Computed values

At the r2SCAN meta-GGA level, osmium-189 Mössbauer spectra of HoOsB2 [#62] shows an Os Mössbauer isomer shift with respect to the ¹⁸⁹Ir source of -0.05 mm/s. According to r2SCAN meta-GGA, osmium-189 Mössbauer spectra of Li4AlOsO6 [#5] has an Os Mössbauer isomer shift with respect to the ¹⁸⁹Ir source of -0.19 mm/s.